Simulation summary

- La2Ru3Al (P63/mmc): r²SCAN imaginary dielectric function ε2 (interband only) at 3 eV 17, imaginary dielectric function ε2 (interband only) at 5 eV 8.7
- Hf2MnCu (P4/mmm): r²SCAN imaginary dielectric function ε2 (interband only) at 0.5 eV 86, imaginary dielectric function ε2 (interband only) at 0.75 eV 51, imaginary dielectric function ε2 (interband only) at 1 eV 29, imaginary dielectric function ε2 (interband only) at 1.25 eV 18, imaginary dielectric function ε2 (interband only) at 1.5 eV 16, imaginary dielectric function ε2 (interband only) at 2 eV 14
- CaPd4Bi2 (P42/mnm): r²SCAN imaginary dielectric function ε2 (interband only) at 0.5 eV 79, imaginary dielectric function ε2 (interband only) at 0.75 eV 62, imaginary dielectric function ε2 (interband only) at 1 eV 45, imaginary dielectric function ε2 (interband only) at 1.25 eV 31, imaginary dielectric function ε2 (interband only) at 1.5 eV 22, imaginary dielectric function ε2 (interband only) at 2 eV 16
- Pt6Cu5Ga (Immm): r²SCAN imaginary dielectric function ε2 (interband only) at 3 eV 14, imaginary dielectric function ε2 (interband only) at 5 eV 5.4
- Zn6Ga2Al (P-1): r²SCAN imaginary dielectric function ε2 (interband only) at 3 eV 9.9, imaginary dielectric function ε2 (interband only) at 5 eV 1.5
- W4Rh5Zn (P4/mmm): r²SCAN imaginary dielectric function ε2 (interband only) at 0.5 eV 38, imaginary dielectric function ε2 (interband only) at 0.75 eV 27, imaginary dielectric function ε2 (interband only) at 1 eV 26, imaginary dielectric function ε2 (interband only) at 1.25 eV 31, imaginary dielectric function ε2 (interband only) at 1.5 eV 35, imaginary dielectric function ε2 (interband only) at 2 eV 36
- Sr6Sn2NSe (Fm-3m): r2SCAN+rVV10 imaginary dielectric function ε2 (interband only) at 3 eV 16, imaginary dielectric function ε2 (interband only) at 5 eV 2.6
- hexagonal WC (P-6m2): r²SCAN imaginary dielectric function ε2 (interband only) at 0.5 eV 3.3, imaginary dielectric function ε2 (interband only) at 0.75 eV 3.7, imaginary dielectric function ε2 (interband only) at 1 eV 4.7, imaginary dielectric function ε2 (interband only) at 1.25 eV 7.4, imaginary dielectric function ε2 (interband only) at 1.5 eV 9.1, imaginary dielectric function ε2 (interband only) at 2 eV 10
- Zr4NbRu5 (P4/mmm): r²SCAN imaginary dielectric function ε2 (interband only) at 0.5 eV 64, imaginary dielectric function ε2 (interband only) at 0.75 eV 44, imaginary dielectric function ε2 (interband only) at 1 eV 30, imaginary dielectric function ε2 (interband only) at 1.25 eV 26, imaginary dielectric function ε2 (interband only) at 1.5 eV 25, imaginary dielectric function ε2 (interband only) at 2 eV 24
- LaPtCuSn2 (P21/m): r²SCAN imaginary dielectric function ε2 (interband only) at 0.5 eV 38, imaginary dielectric function ε2 (interband only) at 0.75 eV 23, imaginary dielectric function ε2 (interband only) at 1 eV 17, imaginary dielectric function ε2 (interband only) at 1.25 eV 16, imaginary dielectric function ε2 (interband only) at 1.5 eV 15, imaginary dielectric function ε2 (interband only) at 2 eV 16
- BiSc6Se3S2 (C2/m): r²SCAN imaginary dielectric function ε2 (interband only) at 3 eV 6.0, imaginary dielectric function ε2 (interband only) at 5 eV 7.7
- La2PdAuZn4 (Amm2): r²SCAN imaginary dielectric function ε2 (interband only) at 0.5 eV 73, imaginary dielectric function ε2 (interband only) at 0.75 eV 49, imaginary dielectric function ε2 (interband only) at 1 eV 37, imaginary dielectric function ε2 (interband only) at 1.25 eV 25, imaginary dielectric function ε2 (interband only) at 1.5 eV 19, imaginary dielectric function ε2 (interband only) at 2 eV 20
- Sr2Au3Sn4Ge (P-4m2): r²SCAN imaginary dielectric function ε2 (interband only) at 3 eV 14, imaginary dielectric function ε2 (interband only) at 5 eV 5.5
- SrCaPd5Ge2 (P4/mmm): r²SCAN imaginary dielectric function ε2 (interband only) at 3 eV 7.3, imaginary dielectric function ε2 (interband only) at 5 eV 5.6
- Sc4GaGeN2 (P-6m2): r²SCAN imaginary dielectric function ε2 (interband only) at 3 eV 9.4, imaginary dielectric function ε2 (interband only) at 5 eV 8.7
- HoNiB4 (I4/mmm): r²SCAN imaginary dielectric function ε2 (interband only) at 0.5 eV 46, imaginary dielectric function ε2 (interband only) at 0.75 eV 40, imaginary dielectric function ε2 (interband only) at 1 eV 23, imaginary dielectric function ε2 (interband only) at 1.25 eV 22, imaginary dielectric function ε2 (interband only) at 1.5 eV 21, imaginary dielectric function ε2 (interband only) at 2 eV 17
- Zr4TcZn3 (P4/mmm): r²SCAN imaginary dielectric function ε2 (interband only) at 0.5 eV 44, imaginary dielectric function ε2 (interband only) at 0.75 eV 32, imaginary dielectric function ε2 (interband only) at 1 eV 31, imaginary dielectric function ε2 (interband only) at 1.25 eV 26, imaginary dielectric function ε2 (interband only) at 1.5 eV 22, imaginary dielectric function ε2 (interband only) at 2 eV 26
- Ag5ZnGa2 (Immm): r²SCAN imaginary dielectric function ε2 (interband only) at 3 eV 7.2, imaginary dielectric function ε2 (interband only) at 5 eV 3.2
- TiCuGa (Imma): r²SCAN imaginary dielectric function ε2 (interband only) at 0.5 eV 50, imaginary dielectric function ε2 (interband only) at 0.75 eV 43, imaginary dielectric function ε2 (interband only) at 1 eV 37, imaginary dielectric function ε2 (interband only) at 1.25 eV 29, imaginary dielectric function ε2 (interband only) at 1.5 eV 22, imaginary dielectric function ε2 (interband only) at 2 eV 17
- MoMn4Ir (F-43m): r²SCAN imaginary dielectric function ε2 (interband only) at 0.5 eV 86, imaginary dielectric function ε2 (interband only) at 0.75 eV 65, imaginary dielectric function ε2 (interband only) at 1 eV 44, imaginary dielectric function ε2 (interband only) at 1.25 eV 50, imaginary dielectric function ε2 (interband only) at 1.5 eV 50, imaginary dielectric function ε2 (interband only) at 2 eV 37
- Zr5Sn3Ge (P63/mcm): r²SCAN imaginary dielectric function ε2 (interband only) at 3 eV 15, imaginary dielectric function ε2 (interband only) at 5 eV 11
- MgGaAl6 (Amm2): r²SCAN imaginary dielectric function ε2 (interband only) at 3 eV 6.9, imaginary dielectric function ε2 (interband only) at 5 eV 1.3
- La2CuAgSi2 (P-6m2): r²SCAN imaginary dielectric function ε2 (interband only) at 0.5 eV 5.7, imaginary dielectric function ε2 (interband only) at 0.75 eV 17, imaginary dielectric function ε2 (interband only) at 1 eV 29, imaginary dielectric function ε2 (interband only) at 1.25 eV 35, imaginary dielectric function ε2 (interband only) at 1.5 eV 21, imaginary dielectric function ε2 (interband only) at 2 eV 14
- Ba4TeI4 (C2/m): r2SCAN+rVV10 imaginary dielectric function ε2 (interband only) at 3 eV 0.28, imaginary dielectric function ε2 (interband only) at 5 eV 2.9
- LaCoNi2 (R-3m): r²SCAN imaginary dielectric function ε2 (interband only) at 0.5 eV 56, imaginary dielectric function ε2 (interband only) at 0.75 eV 43, imaginary dielectric function ε2 (interband only) at 1 eV 29, imaginary dielectric function ε2 (interband only) at 1.25 eV 28, imaginary dielectric function ε2 (interband only) at 1.5 eV 26, imaginary dielectric function ε2 (interband only) at 2 eV 21
- HgBi2 (C2/c): r2SCAN+rVV10 imaginary dielectric function ε2 (interband only) at 3 eV 4.3, imaginary dielectric function ε2 (interband only) at 5 eV 4.6
- Hf4AuAlN2 (P-6m2): r²SCAN imaginary dielectric function ε2 (interband only) at 0.5 eV 27, imaginary dielectric function ε2 (interband only) at 0.75 eV 33, imaginary dielectric function ε2 (interband only) at 1 eV 32, imaginary dielectric function ε2 (interband only) at 1.25 eV 33, imaginary dielectric function ε2 (interband only) at 1.5 eV 34, imaginary dielectric function ε2 (interband only) at 2 eV 17
- CrFeIr (P-6m2): r²SCAN imaginary dielectric function ε2 (interband only) at 0.5 eV 40, imaginary dielectric function ε2 (interband only) at 0.75 eV 35, imaginary dielectric function ε2 (interband only) at 1 eV 36, imaginary dielectric function ε2 (interband only) at 1.25 eV 35, imaginary dielectric function ε2 (interband only) at 1.5 eV 35, imaginary dielectric function ε2 (interband only) at 2 eV 35
- LiAg2Al (Fm-3m): r²SCAN imaginary dielectric function ε2 (interband only) at 0.5 eV 48, imaginary dielectric function ε2 (interband only) at 0.75 eV 18, imaginary dielectric function ε2 (interband only) at 1 eV 6.0, imaginary dielectric function ε2 (interband only) at 1.25 eV 2.9, imaginary dielectric function ε2 (interband only) at 1.5 eV 1.6, imaginary dielectric function ε2 (interband only) at 2 eV 1.3
- ThHf2N4 (Cmcm): r²SCAN imaginary dielectric function ε2 (interband only) at 3 eV 3.7, imaginary dielectric function ε2 (interband only) at 5 eV 6.4
- Nb12MoAl3 (Pmmm): r²SCAN imaginary dielectric function ε2 (interband only) at 0.5 eV 137, imaginary dielectric function ε2 (interband only) at 0.75 eV 81, imaginary dielectric function ε2 (interband only) at 1 eV 64, imaginary dielectric function ε2 (interband only) at 1.25 eV 49, imaginary dielectric function ε2 (interband only) at 1.5 eV 40, imaginary dielectric function ε2 (interband only) at 2 eV 29
- SrPdAg3 (P21/m): r²SCAN imaginary dielectric function ε2 (interband only) at 3 eV 6.8, imaginary dielectric function ε2 (interband only) at 5 eV 4.2